Calculated properties

## sekaninaite (Fe2Al4Si5O18)
r2SCAN+U results
number of electrons in occupied 3d states per Fe atom: 6.2
normalized first moment of the occupied Fe 3d projected density of states about the VBM: -3.23 eV
number of electrons in occupied 3p states per Al atom: 0.7
normalized first moment of the occupied Al 3p projected density of states about the VBM: -5.39 eV
number of electrons in occupied 3p states per Si atom: 0.9
normalized first moment of the occupied Si 3p projected density of states about the VBM: -5.98 eV

## Au4In2SnBi (space group Fmmm)
r2SCAN meta-GGA results
electric field gradient Vzz at Bi: -8.05 ×10²¹ V/m²
EFG asymmetry (Bi): 0.41
Bi quadrupolar coupling magnitude: 82.1 MHz
highest pure quadrupole resonance frequency of bismuth: 13.5 MHz

## Ca2GaSbO6 (space group P2_1/c)
r2SCAN meta-GGA results
position of the strongest infrared absorption band: 395 cm^-1
integrated molar absorption coefficient of the strongest IR band: 832 km/mol
total infrared absorption intensity: 7558 km/mol
highest polar LO phonon frequency: 744 cm^-1

## gallium vanadate (space group P2/c)
DFT (PBEsol) results
strong-absorption onset (α = 10 μm⁻¹): 2.121 eV
reflectance at 589 nm: 33.85 %
real part of the complex refractive index at 589 nm: 3.725
imaginary refractive index (589 nm): 0.445
real part of the complex refractive index at 193 nm: 2.181
imaginary refractive index (193 nm): 1.472

## Bi12PtCl12 (space group P1)
r2SCAN+rVV10 results
nearest-neighbour Bi–Pt distance: 2.73 Å
nearest-neighbour Bi–Cl distance: 2.74 Å
nearest-neighbour Bi–Bi distance: 2.91 Å

## MnFeSi4 (space group P4/mmm)
HSE06 hybrid DFT results
calculated electronic band gap: 0.00 eV

## AgAsSe (space group P2_1)
r2SCAN meta-GGA results
crystallographic density Dx: 6.06 g cm⁻³

## CuIBr3 (space group P-1)
r2SCAN+rVV10 shifted to the HSE06 gap results
long-wavelength index of refraction: 2.73
high-frequency relative permittivity: 7.45
real part of the complex refractive index at 589 nm: 1.95
Δn(λ → ∞): 1.958
birefringence (λ = 589 nm): 1.515
lowest photon energy with direct absorption coefficient α_dir ≥ 1 μm⁻¹: 1.38 eV

## Y6AgTe5 (space group C2/m)
r2SCAN+rVV10 results
intraband plasma frequency: 2.24 eV
Fermi velocity vF (rms): 3.94 ×10⁵ m/s
ρλ: 41.1 ×10⁻¹⁶ Ω m²
ħω_p,min: 2.19 eV
ωp,max: 2.30 eV
ρλ product along the best axis: 39.3 ×10⁻¹⁶ Ω m²

## LiNi2O4 (space group Imma)
r2SCANh results
average volume per atom: 9.1 Å³ per atom

## Ca2CoO2Cl2 (space group I4/mmm)
rev-vdW-DF2 results
magnetization M: 0.29 Bohr magnetons per atom

## Cs2LiNF6 (space group Fm-3m)
HSE06 hybrid DFT results
calculated minimum vertical band gap: 4.294 eV

## CsAu(NH3) (space group C2/c)
r2SCAN with spin–orbit coupling results
remark: The undoped crystal's own electrons and holes change the coefficient by 10 μV/K or more up to 10¹⁸ per cm³ at 900 K, and the second set's often at heavier doping and lower temperature too. Those values hang on the gap, and on giving electrons and holes the same relaxation time. r2SCAN usually makes a gap too narrow. HSE06 gives these bands a gap of 1.08 eV
intrinsic S(600 K) along the σ_max axis: 170 uV/K
intrinsic S(900 K) along the σ_max axis: 77 uV/K
Seebeck coefficient α without doping (second most conductive axis, T = 600 K): -127 uV/K
Seebeck coefficient α without doping (second most conductive axis, T = 900 K): -152 uV/K
Seebeck coefficient α without doping (third most conductive axis, T = 600 K): -1005 uV/K
Seebeck coefficient α without doping (third most conductive axis, T = 900 K): -642 uV/K

## CaAs (space group P-62m), point defect C_{As}, site 2e at 0 0 0.29
HSE06 hybrid DFT results
remark: further charges may be stable
charge-state transition level (0/+) referenced to the VBM: 0.19 eV
charge-state transition level (0/+) under the CBM: 0.20 eV

## TaPt (space group P4/nmm)
mBEEF results
average volume per atom: 16.1 Å³ per atom

## Au3Zn (space group I4/mmm)
vdW-DF3-opt2 results
ΔEf: -0.11 eV/atom